Simulation summary

r²SCAN+U run on nickel titanate [P1] finished: m_e* along a = 7.0 m_0, conduction-band effective mass 5° off the ac-plane normal = 38 m_0